Simulation summary

Compound & Space group & Theory & Bulk modulus [GPa] & lab value \\
\hline
RbMnO2 & P-1 & r2SCAN+U & 52 & - \\
cesium silver bismuth bromide double perovskite & - & BEEF-vdW & 18 & bulk modulus = 27.3 GPa \\
AsO2 (arsenic dioxide) & C2/c, No. 15 & r2SCAN+rVV10 & 144 & - \\
Pt7CoGe2 & Cm, No. 8 & SevenNet-0 (machine-learned potential) & 142 & - \\
CuPbF6 & P-1, No. 2 & DFT (r2SCAN) & 25 & - \\
ZrCuZn3 & P21/m & DFT (r2SCAN) & 115 & - \\
C26H24N2O6 & P-1, No. 2 & r2SCAN+rVV10 & 14 & - \\
Zr3PdPt2In3 & P-62m & DFT (r2SCAN) & 147 & - \\
Cs6RbAs & C2/c & DFT (r2SCAN) & 2 & - \\
Cr2AlBa2F11 & P3_2, No. 145 & r2SCAN+U & 58 & - \\
Bi3Ga4Sb & I-42m, No. 121 & r2SCAN+rVV10 & 47 & - \\
Mn2GeSi & P2_1, No. 4 & DFT (r2SCAN) & 142 & - \\